First-principles data

Calculations on Np2SO in P4/mmm with LDA+U yield a conventional cell volume of 74.11 Å³ and a number of atoms in the cell of 4.
Calculations on Ag<sub>2</sub>Ba<sub>2</sub>BiP in P-6m2 with PET-MAD-S 1.6 (machine-learned potential) yield a conventional cell volume (6 atoms) of 178.5 Å³.